Computed values

Crystal	Symmetry	Functional	Electrons per atom (filled shells, Ag 4d)	Band centre from the Fermi level (filled shells, Ag 4d) [eV]	Electrons per atom (filled shells, Zn 3d)	Band centre from the Fermi level (filled shells, Zn 3d) [eV]	Electrons per atom (filled shells, Al 3p)	Band centre from the Fermi level (filled shells, Al 3p) [eV]
Ag₄Zn₂Al₃	C2/m	DFT-r2SCAN	9.8	-5.72	10	-7.80	2.8	-3.75